Calculated properties

| crystal | space group | method | result |
|---|---|---|---|
| high-temperature LaBO3 | - | CHGNet 0.3.0 (machine-learned potential) | unit-cell volume (10 atoms) 131.2 Å³; volume per atom 13.12 Å³ |
| YIrAl | P-62m, #189 | DFT (PBEsol) | unit-cell volume (Z = 3) 168.2 Å³ |
| CdIn2TeSSe2 | P1, #1 | DFT (PBEsol) | unit-cell volume (7 atoms) 203.8 Å³; volume per atom 29.12 Å³ |
| Sc2Hf2Pd9Pt3 | Fmm2 | DFT (r2SCAN) | conventional cell volume 1010 Å³; number of formula units Z 4 |
| rhombohedral KO3I | - | SevenNet-l3i5 (machine-learned potential) | unit cell volume (hexagonal axes, Z = 3) 279.7 Å³ |
| PbSeO3 | P21/m | rev-vdW-DF2 | conventional cell volume 159.5 Å³; number of atoms in the cell 10 |
| Mn2BiSb | Pnma, #62 | DFT (r2SCAN) | unit cell volume (Z = 4) 367.7 Å³ |
| Re3ZrS4Te4 | R3m, #160 | DFT (PBEsol) | unit cell volume (hexagonal axes) 805.5 Å³; number of atoms in the cell 36; volume per atom 22.38 Å³ |
| HfRuN2 | P-6m2, #187 | DFT-LDA | unit cell volume 41.67 Å³; number of atoms in the cell 4; volume per atom 10.42 Å³ |
| YSH | P63/mmc, #194 | DFT-LDA | volume of the conventional unit cell (Z = 2) 84.87 Å³ |
| In5PAs4 | R3m, #160 | DFT (r2SCAN) | cell volume V (hexagonal axes) 838.1 Å³; number of formula units Z 3 |
| MgMn5S3Se3 | P3m1, #156 | DFT (PBE) | unit cell volume (12 atoms) 291.8 Å³ |